Computed values

1. Sr2CoMoO6 (space group P21/c): r²SCAN+U electrons per atom (filled shells, Co 3d) 7.1, band centre from the valence band top (filled shells, Co 3d) -2.60 eV, electrons per atom (filled shells, Mo 4d) 3.3, band centre from the valence band top (filled shells, Mo 4d) -4.93 eV, electrons per atom (filled shells, O 2p) 5.1, band centre from the valence band top (filled shells, O 2p) -2.88 eV
2. Y3MgAgAu2Cd2 (space group Amm2): r²SCAN electrons per atom (filled shells, Y 4d) 2.3, band centre from the Fermi level (filled shells, Y 4d) -2.08 eV, electrons per atom (filled shells, Ag 4d) 9.8, band centre from the Fermi level (filled shells, Ag 4d) -5.28 eV, electrons per atom (filled shells, Au 5d) 9.6, band centre from the Fermi level (filled shells, Au 5d) -5.10 eV
3. triclinic ordered HgIn$_{0.5}$Al$_{0.5}$I$_2$ (space group P1, #1): GGA-PBEsol volume 36.7 Å³/atom
4. orthorhombic Na$_5$MnO$_4$ (space group Pmn2$_1$, #31): r²SCAN+U and HSE06 elastic constant (C44) 22.3 GPa, elastic constant (C55) 34.9 GPa, elastic constant (C66) 36.2 GPa
5. rhombohedral CoPtCu$_5$ (space group R3m, #160): HSE volume 12.7 Å³/atom
6. trigonal HfNb$_2$Au$_9$ (space group P$\bar{3}$m1, #164): r²SCAN (remark: doubtful: a missing or small moment may come from starting with too little spin, or none) formation energy 0.09 eV/atom
7. NiTeSe (space group P3m1): r²SCAN+rVV10 shear modulus 27.6 GPa, Young's modulus 72.0 GPa, Poisson ratio 0.30, density 7.29 g/cm³, hydrostatic bulk modulus 52.9 GPa, universal anisotropy index 3.1 [expt.: NiTeSe (kitkaite, P-3m1): density 7.19 g/cm³ (from lattice constants, X-ray)]
8. Fm-3m MgO(100) on Pn-3m SiC2N4(100): r²SCAN+rVV10 shortest distance across 1.67 Å, interface dipole -3.57 eV
9. monoclinic LiAg$_3$Np$_2$S$_6$ (space group C2/m, #12): r²SCAN electrons per atom (filled shells, Ag 4d) 9.8, band centre from the valence band top (filled shells, Ag 4d) -3.29 eV, electrons per atom (filled shells, Np 6d) 2.3, electrons per atom (filled shells, Np 5f) 4.0, band centre from the valence band top (filled shells, Np 5f) -1.11 eV, electrons per atom (filled shells, S 3p) 4.7
10. monoclinic MgGeN$_2$ (magnesium germanium nitride) (space group Cm, #8), at 600 K: r²SCAN lattice thermal conductivity within one 100 nm grain (a) 14 W/(m K), lattice thermal conductivity within one 100 nm grain (b) 23 W/(m K), lattice thermal conductivity within one 100 nm grain (c) 12 W/(m K)
11. monoclinic ordered CuInSe$_{1.5}$S$_{0.5}$(110) (space group C2, #5), Cu-terminated, with Se beneath, from the bulk band edges: HSE surface ionization energy 5.72 eV
12. CaAgAs (space group Pnma): r²SCAN + SOC valence spin splitting 0.00 meV, valence spin splitting coefficient α 0.00 eV Å, conduction spin splitting 0.00 meV, conduction spin splitting coefficient α 0.00 eV Å
13. hexagonal BaCuSb (space group P$\bar{6}$m2, #187): r²SCAN+rVV10 colour CIELAB (L*) 73, colour CIELAB (a*) 6, colour CIELAB (b*) 13, colour CIELAB (C*) 14
14. Ba2Pd4Zn3Sn (space group P-4m2): r²SCAN width of hyperbolic range 0.00 eV, mean interband ε2 from 800 to 2500 nm 36
15. orthorhombic ScCu$_4$Ga (space group Cmmm, #65), on the lattice of YCu4Ga: r²SCAN computed band gap 0.00 eV
16. rhombohedral LaPd$_4$CuZn$_2$ (space group R$\bar{3}$m, #166): r²SCAN mean Bader basin volume (La) 22.0 Å³, mean Bader basin volume (Pd) 19.2 Å³, mean Bader basin volume (Cu) 11.2 Å³, mean Bader basin volume (Zn) 12.8 Å³
17. SrCu2O2 (space group I41/amd), -2% uniaxial strain along [001]: mBEEF computed band gap 2.26 eV [expt.: SrCu2O2 (I41/amd): band gap 3.2 eV (p-type)]
18. tetragonal Na$_2$PoI$_6$ (space group I4/m, #87): GGA-PBEsol volume 39.8 Å³/atom
19. monoclinic NiRuIr$_3$ (space group P2$_1$/m, #11): r²SCAN states at Fermi level with spin-orbit coupling 1.24 per eV per atom, cohesive energy with spin-orbit coupling 5.93 eV/atom
20. monoclinic In$_4$AlGaP$_2$As$_4$ (space group Cm, #8), +1.5% biaxial strain in the (001) plane: GGA-PBEsol lowest optical phonon at the zone centre (negative if imaginary) 42.77 cm⁻¹
21. orthorhombic ZrSi$_2$CGe$_2$ (space group Imm2, #44): PET-MAD-S 1.6 (machine-learned potential) lowest optical phonon at the zone centre (negative if imaginary) 74.79 cm⁻¹
22. Nb4Co4Si7 (space group I4/mmm): r²SCAN elastic constant (C11) 427 GPa, elastic constant (C12) 147 GPa, elastic constant (C13) 117 GPa, elastic constant (C33) 432 GPa, elastic constant (C44) 127 GPa, elastic constant (C66) 143 GPa
23. Bi4Ti3O12 (space group Pc), interstitial O: r²SCAN with HSE06 band edges (remark: further charges may be stable) zero phonon line (hole capture at charge -1) 2.14 eV, relaxation energy (hole capture at charge -1) 1.96 eV
24. rhombohedral Rb$_3$La$_3$PuS$_8$ (space group R$\bar{3}$m, #166): r²SCAN+rVV10 shifted to the HSE06 gap computed onset above band gap 0.10 eV, onset of direct absorption at 10 per μm 4.06 eV, direct absorption at 589 nm 0.00 per μm, efficiency of an ideal solar cell 0.5 μm thick by direct absorption 16.0 %
25. tetragonal NaGa$_2$Br$_3$ (space group I4/mmm, #139): r²SCAN+rVV10 mean Bader basin volume (Na) 9.8 Å³, mean Bader basin volume (Ga) 23.8 Å³, mean Bader basin volume (Br) 38.1 Å³
26. tetragonal Sr$_5$Sb$_3$F (space group I4/mcm, #140), at 300 K: r²SCAN+rVV10 frequency below which heat is carried (50%) 41 cm-1, frequency below which heat is carried (90%) 114 cm-1
27. tetragonal NiTaO$_4$ (space group I4$_1$md, #109): r²SCAN largest atomic moment 0.98 μB, magnetisation 0.18 T, lead of parallel spins over the best other order 29 meV per magnetic atom
28. orthorhombic CeRhSi (space group Pnma, #62): r²SCAN largest spin moment within a sphere 0.75 μB, best other order less best altermagnet -8.7 meV per magnetic atom
29. MnAl10 (space group Fd-3m): r²SCAN shear modulus 43.6 GPa, Young's modulus 112 GPa, Poisson ratio 0.28, density 2.97 g/cm³, hydrostatic bulk modulus 84.1 GPa, universal anisotropy index 0.23
30. orthorhombic MnTiN$_2$ (space group Pnma, #62): r²SCAN electrons per atom (filled shells, Mn 3d) 5.3, band centre from the Fermi level (filled shells, Mn 3d) -3.61 eV, electrons per atom (filled shells, Ti 3d) 2.3, band centre from the Fermi level (filled shells, Ti 3d) -4.50 eV, electrons per atom (filled shells, N 2p) 4.3, band centre from the Fermi level (filled shells, N 2p) -5.23 eV
31. orthorhombic CrCoAs$_2$ (space group Pmn2$_1$, #31): r²SCAN + SOC spin magnetisation 0.65 T
32. SrYCuTe2Se (space group Cmcm, no. 63): r²SCAN+rVV10 electron effective mass 0.51 m_e